Calculated properties

Task: estimate the r²SCAN+rVV10 result for cesium rubidium europium antimonide (CsRbEu2Sb2) (P4mm, tetragonal).
Answer: unit cell volume 264.4 Å³, number of formula units Z 1 and volume per atom 44.06 Å³